compound & space group & system & theory & result \\
\hline
AsCl11 & P-1 & - & r2SCAN + spin-orbit coupling & spin splitting of the valence band 0.00 meV; valence-band spin-splitting constant 0.00 eV Å; SOC-induced conduction-band spin splitting 0.00 meV; CB spin-splitting coefficient α 0.00 eV Å \\
Hf2ZrN2 & R3m, no. 160 & at 2.5 gigapascals & r²SCAN & (V − V0)/V0 -1.125 % \\